Al1 Ca2 Cr1 F10 (P-1, #2) by HSE06 -> volume of the unit cell (Z = 1) 193.1 Å³, volume per atom 13.79 Å³
bromine nitrate (P21, #4) by r2SCAN+D4 -> conventional cell volume 172.9 Å³, number of formula units Z 2
delta-TiH2 (Fm-3m) by LDA -> volume of the unit cell (12 atoms) 81.92 Å³
V3N2 (R-3m) by r²SCAN -> unit cell volume (hexagonal axes, 15 atoms) 147.9 Å³
Ba1 Ca1 Co2 O8 (C2, #5) by PBEsol -> cell volume V 322.2 Å³, number of formula units Z 2
Mo3 N4 W1 (C2/m, #12) by r²SCAN -> unit cell volume (16 atoms) 161.0 Å³, volume per atom 10.06 Å³
B5 Cr2 Si1 V1 (Pmm2, #25) by r²SCAN -> unit cell volume (Z = 1) 80.91 Å³
Pb1 U1 (Pm-3m, #221) by rVV10 -> volume of the conventional unit cell 57.55 Å³, number of formula units Z 1
As1 Ni1 Se1 (Pmn21, #31) by HISS -> cell volume V (6 atoms) 100.4 Å³
Fe1 Ru1 Se2 Zr2 (R3m, #160) by PBE -> volume of the unit cell (hexagonal axes) 320.8 Å³, number of formula units Z 3
Ca1 F1 O1 (C2/m, #12) by PBEsol -> cell volume V (12 atoms) 154.0 Å³
As2 Ba1 Pt2 (C2/m, #12) by r²SCAN -> volume of the unit cell 242.1 Å³, number of atoms in the cell 10
Cu2Hg2SiSe5 (C2221) by r2SCAN+rVV10 -> cell volume V 935.2 Å³, number of formula units Z 4
Ca1 O2 Se1 Ti1 (Pmm2, #25) by SevenNet-0 (machine-learned potential) (remark: doubtful: it relaxed to a cell whose proportions differ from the given one's by over 8%) -> conventional cell volume 84.97 Å³, number of formula units Z 1
MgCrC2O6 (P-1) by r2SCAN+U+rVV10 -> volume of the unit cell 448.0 Å³, number of atoms in the cell 40, volume per atom 11.20 Å³
C6 Hf9 Sb2 (C2/m, #12) by r²SCAN -> cell volume (Z = 2) 552.5 Å³